Compound; Symmetry; Theory; Absolute local spin moment on U including SOC [Bohr magnetons]; Total spin magnetic moment with spin-orbit coupling [μB per formula unit]
Ca3UHf2N6; No. 12; r²SCAN; 0.81; 1.00